Computed values

chalcopyrite CaGeN2 by the study of doping limits (r2SCAN+rVV10, against HSE06's band edges) => upper limit of the Fermi level under n-type doping, measured down from the CBM 1.45 eV
HgMg30Se31Zn [Pm] by the study of doping limits (r2SCAN+rVV10, against HSE06's band edges) => upper limit of the Fermi level under n-type doping, measured down from the CBM 0.88 eV, p-type doping limit above the VBM 0.90 eV, lower of the two doping limits, each measured into the gap from its band edge 0.88 eV